Simulation summary

## orthorhombic CsLuZnTe₂Se in #63
r2SCAN+rVV10 results
unit cell volume (24 atoms): 770.4 Å³

## monoclinic strontium tin selenide (SrSnSe₃) in #5
MACE-MPA-0 (machine-learned potential) results
unit cell volume: 322.0 Å³
number of formula units Z: 2

## tetragonal silver metaantimonate in #127
MACE-MPA-0 (machine-learned potential) results
volume of the unit cell (Z = 2): 126.1 Å³
volume per atom: 12.61 Å³

## cubic gadolinium nickel antimonide (Gd₃Ni₈Sb₄) in #225
PBE+U results
unit cell volume (Z = 8): 2041 Å³

## rhombohedral Ti-Cu-In compound TiCu₉In₂ in #166
r2SCAN results
unit cell volume (hexagonal axes): 497.2 Å³
number of formula units Z: 3

## monoclinic Ni-Au-In compound NiAuIn₃ in #10
r2SCAN results
unit cell volume: 199.9 Å³
number of atoms in the cell: 10

## tetragonal CaCuAsF in #129
HSE06 results
cell volume V (Z = 2): 133.1 Å³

## Ba2CaLu2O6 in I4/mmm
r2SCAN results
unit-cell volume (Z = 2): 365.2 Å³

## ZrCo2Zn in Fm-3m
PET-OMat-S (machine-learned potential) results
conventional cell volume: 219.2 Å³
number of atoms in the cell: 16

## orthorhombic Sc-Ti-Al compound ScTi₂Al in #63
r2SCAN results
cell volume V (16 atoms): 304.3 Å³
volume per atom: 19.02 Å³

## monoclinic B₃AlP₃Sb in #8
r2SCAN results
unit cell volume (16 atoms): 244.8 Å³
volume per atom: 15.30 Å³

## In3AlSb4 in Pmm2
AM05 results
cell volume V: 269.1 Å³
number of formula units Z: 1

## monoclinic hafnium molybdenum nitride (HfMo₃N₄) in #10
SCAN results
volume of the conventional unit cell: 82.65 Å³
number of formula units Z: 1
volume per atom: 10.33 Å³

## rhombohedral calcium hafnium zirconium nitride (CaHf₂ZrN₄) in #166
r2SCAN results
unit-cell volume (hexagonal axes): 296.9 Å³
number of formula units Z: 3

## tetragonal Au-Pd-In compound Au₂PdIn in #123
PBEsol results
volume of the conventional unit cell: 68.10 Å³
number of formula units Z: 1
volume per atom: 17.03 Å³

## orthorhombic zirconium titanate in #31
rigid-ion Morse (force field) results
unit cell volume (12 atoms): 231.5 Å³

## cubic lithium lutetium rhodium antimonide (LiLuRhSb) in #216
r2SCAN+rVV10 results
cell volume V: 277.3 Å³
number of formula units Z: 4

## orthorhombic Y-Pb compound YPb₂ in #63
r2SCAN results
unit cell volume: 342.3 Å³
number of atoms in the cell: 12

## La2WN3 in Immm
r2SCAN results
unit-cell volume: 190.4 Å³
number of atoms in the cell: 12
volume per atom: 15.87 Å³

## triclinic SnGe₂SiO₈ in #2
rigid-ion Morse (force field) results
unit cell volume: 116.7 Å³
number of formula units Z: 1

## orthorhombic cesium rubidium niobium nitride (CsRbNb₂N₄) in #61
r2SCAN results
unit-cell volume: 1293 Å³
number of formula units Z: 8

## fcc calcium metal
PBEsol results
unit cell volume (4 atoms): 162.3 Å³

## monoclinic La₂Bi₂O₄TeSe in #6
HSE06 results
conventional cell volume: 220.1 Å³
number of atoms in the cell: 10

## La2ZnVO6 in P4/mmm
PBEsol results
cell volume V (10 atoms): 117.2 Å³

## tetragonal zirconium(II) hydride
optB88-vdW results
unit-cell volume (6 atoms): 55.36 Å³
volume per atom: 9.227 Å³

## orthorhombic chromium titanium oxide (CrTiO₄) in #33
r2SCAN+U results
cell volume: 236.6 Å³
number of formula units Z: 4

## rhombohedral In₂AlGaZn₂O₈ in #160
r2SCAN results
cell volume (hexagonal axes): 479.4 Å³
number of formula units Z: 3

## orthorhombic Ni-Au-In compound NiAuIn in #74
BLYP results
cell volume (12 atoms): 241.8 Å³
volume per atom: 20.15 Å³

## triclinic SiPNCl₆ in #2
r2SCAN+rVV10 results
cell volume: 434.3 Å³
number of atoms in the cell: 18
volume per atom: 24.13 Å³

## monoclinic Mo-Ag compound Mo₅Ag in #10
EAM (force field) results
cell volume: 96.78 Å³
number of formula units Z: 1

## monoclinic magnesium cobalt vanadium oxide (MgCoV₂O₇) in #5
PBE+U results
unit cell volume: 614.7 Å³
number of formula units Z: 4
volume per atom: 13.97 Å³

## orthorhombic Gd-Pd compound GdPd in #63
vdW-DF-cx results
volume of the unit cell (Z = 4): 177.2 Å³
volume per atom: 22.15 Å³